Simulation summary

| formula | symmetry | theory | result |
|---|---|---|---|
| Cu2Ir7LaY2 | R-3m | r²SCAN | interband contribution to ε_2 at 0.5 eV 86; interband contribution to ε_2 at 0.75 eV 73; interband contribution to ε_2 at 1 eV 53; interband contribution to ε_2 at 1.25 eV 49; interband contribution to ε_2 at 1.5 eV 47; interband contribution to ε_2 at 2 eV 26 |
| AsRh2Si | Pmc21 | r²SCAN | interband contribution to ε_2 at 3 eV 15; interband contribution to ε_2 at 5 eV 12 |
| Ir6MoRh | P-6m2 | r²SCAN | interband contribution to ε_2 at 3 eV 28; interband contribution to ε_2 at 5 eV 11 |
| AlRh4Sc5 | P4/mmm | r²SCAN | interband contribution to ε_2 at 3 eV 9.0; interband contribution to ε_2 at 5 eV 12 |
| MnNi2V | P4/mmm | r²SCAN | interband contribution to ε_2 at 0.5 eV 26; interband contribution to ε_2 at 0.75 eV 22; interband contribution to ε_2 at 1 eV 28; interband contribution to ε_2 at 1.25 eV 33; interband contribution to ε_2 at 1.5 eV 42; interband contribution to ε_2 at 2 eV 42 |
| Cr2PPt8 | P4/mmm | r²SCAN | interband contribution to ε_2 at 0.5 eV 81; interband contribution to ε_2 at 0.75 eV 56; interband contribution to ε_2 at 1 eV 41; interband contribution to ε_2 at 1.25 eV 30; interband contribution to ε_2 at 1.5 eV 32; interband contribution to ε_2 at 2 eV 29 |
| La2Se3Y | P-3m1 | r2SCAN+rVV10 | interband contribution to ε_2 at 3 eV 1.4; interband contribution to ε_2 at 5 eV 6.9 |
| CuMnTi2 | Fm-3m | r²SCAN | interband contribution to ε_2 at 0.5 eV 44; interband contribution to ε_2 at 0.75 eV 40; interband contribution to ε_2 at 1 eV 37; interband contribution to ε_2 at 1.25 eV 39; interband contribution to ε_2 at 1.5 eV 34; interband contribution to ε_2 at 2 eV 19 |
| Sc2Hf2Ag | I4/mmm | r²SCAN | interband contribution to ε_2 at 0.5 eV 74; interband contribution to ε_2 at 0.75 eV 56; interband contribution to ε_2 at 1 eV 36; interband contribution to ε_2 at 1.25 eV 30; interband contribution to ε_2 at 1.5 eV 25; interband contribution to ε_2 at 2 eV 15 |
| TiV4W3 | P4/mmm | r²SCAN | interband contribution to ε_2 at 0.5 eV 54; interband contribution to ε_2 at 0.75 eV 50; interband contribution to ε_2 at 1 eV 37; interband contribution to ε_2 at 1.25 eV 25; interband contribution to ε_2 at 1.5 eV 21; interband contribution to ε_2 at 2 eV 23 |
| BaGa2PdPt | P4/nmm | r²SCAN | interband contribution to ε_2 at 0.5 eV 62; interband contribution to ε_2 at 0.75 eV 46; interband contribution to ε_2 at 1 eV 35; interband contribution to ε_2 at 1.25 eV 26; interband contribution to ε_2 at 1.5 eV 22; interband contribution to ε_2 at 2 eV 13 |
| Co3Ge | P63/mmc | r²SCAN | interband contribution to ε_2 at 0.5 eV 69; interband contribution to ε_2 at 0.75 eV 65; interband contribution to ε_2 at 1 eV 41; interband contribution to ε_2 at 1.25 eV 29; interband contribution to ε_2 at 1.5 eV 23; interband contribution to ε_2 at 2 eV 23 |
| AgHfNi4 | F-43m | r²SCAN | interband contribution to ε_2 at 3 eV 13; interband contribution to ε_2 at 5 eV 9.5 |
| GeNi6Ti | P4/mmm | r²SCAN | interband contribution to ε_2 at 0.5 eV 35; interband contribution to ε_2 at 0.75 eV 42; interband contribution to ε_2 at 1 eV 47; interband contribution to ε_2 at 1.25 eV 55; interband contribution to ε_2 at 1.5 eV 66; interband contribution to ε_2 at 2 eV 35 |
| Ru2Si2Tb | I4/mmm | r²SCAN | interband contribution to ε_2 at 0.5 eV 38; interband contribution to ε_2 at 0.75 eV 31; interband contribution to ε_2 at 1 eV 18; interband contribution to ε_2 at 1.25 eV 15; interband contribution to ε_2 at 1.5 eV 9.5; interband contribution to ε_2 at 2 eV 15 |
| CuScTe2 | P2/m | r2SCAN+rVV10 | interband contribution to ε_2 at 0.5 eV 0.04; interband contribution to ε_2 at 0.75 eV 0.51; interband contribution to ε_2 at 1 eV 4.3; interband contribution to ε_2 at 1.25 eV 9.5; interband contribution to ε_2 at 1.5 eV 13; interband contribution to ε_2 at 2 eV 11 |
| IrMn2Si | I-4m2 | r²SCAN | interband contribution to ε_2 at 3 eV 20; interband contribution to ε_2 at 5 eV 11 |
| Sr3Zn4Sn4 | Immm | r²SCAN | interband contribution to ε_2 at 3 eV 15; interband contribution to ε_2 at 5 eV 5.8 |
| Au3InY4 | P4/mmm | r²SCAN | interband contribution to ε_2 at 3 eV 9.5; interband contribution to ε_2 at 5 eV 6.2 |
| Au3Cu2Zn4 | C2/m | r²SCAN | interband contribution to ε_2 at 0.5 eV 73; interband contribution to ε_2 at 0.75 eV 50; interband contribution to ε_2 at 1 eV 32; interband contribution to ε_2 at 1.25 eV 18; interband contribution to ε_2 at 1.5 eV 11; interband contribution to ε_2 at 2 eV 11 |
| Au5Ba2Si2 | P4/mmm | r²SCAN | interband contribution to ε_2 at 3 eV 9.5; interband contribution to ε_2 at 5 eV 5.4 |
| Au6Ba2GaSi | Fm-3m | r²SCAN | interband contribution to ε_2 at 0.5 eV 58; interband contribution to ε_2 at 0.75 eV 65; interband contribution to ε_2 at 1 eV 24; interband contribution to ε_2 at 1.25 eV 11; interband contribution to ε_2 at 1.5 eV 7.2; interband contribution to ε_2 at 2 eV 5.5 |
| AgMg2Nd | Fm-3m | r²SCAN | interband contribution to ε_2 at 0.5 eV 54; interband contribution to ε_2 at 0.75 eV 35; interband contribution to ε_2 at 1 eV 26; interband contribution to ε_2 at 1.25 eV 22; interband contribution to ε_2 at 1.5 eV 20; interband contribution to ε_2 at 2 eV 14 |
| C2InSc4Si | P-6m2 | r²SCAN | interband contribution to ε_2 at 0.5 eV 9.5; interband contribution to ε_2 at 0.75 eV 9.9; interband contribution to ε_2 at 1 eV 16; interband contribution to ε_2 at 1.25 eV 18; interband contribution to ε_2 at 1.5 eV 24; interband contribution to ε_2 at 2 eV 13 |